Sr5Cr2VO10 (space group No. 107) by PBE+U → volume of the conventional unit cell (Z = 2) 516.2 Å³, volume per atom 14.34 Å³
C6H6N2O2 (space group No. 33) by PET-OMat-S+D3(BJ) (machine-learned potential) → volume of the conventional unit cell 576.2 Å³, number of formula units Z 4